Computed values

Crystal  Symmetry  Functional  Volume of the unit cell (Z = 4) [Å³]
Ti3O3N2  Cm  r²SCAN  366.7